Computed values

* Ti₃AlC₄ (space group Pm3̄m, No. 221): r2SCAN vibrational entropy at 50 K 1.6 J/(mol K), vibrational entropy at 100 K 13.6 J/(mol K), vibrational entropy at 200 K 60.0 J/(mol K), vibrational entropy at 298 K 108.8 J/(mol K), vibrational entropy at 600 K 223.2 J/(mol K), vibrational entropy at 1000 K 319.2 J/(mol K)
* NiGa2P3 (space group Cm): PBEsol+DMFT Sommerfeld constant 8.664 mJ/(mol K²)
* Zr₄TiZn (space group Cmmm, No. 65): r2SCAN ΔE_hull 50 meV per atom, atomization energy per atom 4.88 eV per atom, total density of states (TDOS) at EF 0.84 per eV per atom, band value of the electronic specific heat coefficient 11.88 mJ/(mol K²), density 6.31 g/cm3
* YP₅O₁₄ (space group C2/c, No. 15): r2SCAN vibrational entropy at 50 K 22 J/(mol K), vibrational entropy at 100 K 78 J/(mol K), vibrational entropy at 200 K 200 J/(mol K), vibrational entropy at 298 K 308 J/(mol K), vibrational entropy at 600 K 564 J/(mol K), vibrational entropy at 1000 K 790 J/(mol K)
* NiVO₃ (space group P1̄, No. 2): r²SCAN+U Cv (T = 50 K) 7.0 J/(mol K), Cv (T = 100 K) 30.5 J/(mol K), Cv (T = 200 K) 71.5 J/(mol K), Cv (T = 298 K) 93.0 J/(mol K), Cv (T = 600 K) 115.0 J/(mol K), Cv (T = 1000 K) 121.0 J/(mol K)
* RuPt3Al4 (space group P4/mmm): PBEsol+DMFT Sommerfeld constant 5.400 mJ/(mol K²)
* CaZn₃Al₂ (space group Cmcm, No. 63): r2SCAN ΔE_hull 78 meV per atom, atomization energy per atom 2.50 eV per atom, total density of states (TDOS) at EF 0.22 per eV per atom, band value of the electronic specific heat coefficient 3.06 mJ/(mol K²), density 4.35 g/cm3
* Ti₄MnRh₅ (space group P4/mmm, No. 123): r2SCAN ΔE_hull 25 meV per atom, atomization energy per atom 5.68 eV per atom, total density of states (TDOS) at EF 0.86 per eV per atom, band value of the electronic specific heat coefficient 20.2 mJ/(mol K²), density 8.63 g/cm3
* Ba₂CaMnSe₄ (space group P2₁/m, No. 11): PET-OMat, harmonic, at constant volume, on a structure that the potential relaxed and DFT didn't harmonic phonon heat capacity at 298 K calculated with a machine-learned potential 193.6 J/(mol K)
* La₃Sb₂As (space group Immm, No. 71): r²SCAN+rVV10 ΔE_hull 22 meV per atom, atomization energy per atom 5.16 eV per atom, total density of states (TDOS) at EF 0.07 per eV per atom, band value of the electronic specific heat coefficient 0.96 mJ/(mol K²), density 6.17 g/cm3, E_form (SOC) -1.607 eV per atom
* ThPb₃ (space group Pm3̄m, No. 221): r2SCAN Cv (T = 50 K) 74.0 J/(mol K), Cv (T = 100 K) 92.0 J/(mol K), Cv (T = 200 K) 97.6 J/(mol K), Cv (T = 298 K) 98.8 J/(mol K), Cv (T = 600 K) 99.6 J/(mol K), Cv (T = 1000 K) 99.6 J/(mol K)
* La₂Mg₆Ge₃ (space group P6̄2m, No. 189): r2SCAN ΔE_hull 23 meV per atom, atomization energy per atom 3.20 eV per atom, total density of states (TDOS) at EF 0.14 per eV per atom, band value of the electronic specific heat coefficient 3.5 mJ/(mol K²), density 4.13 g/cm3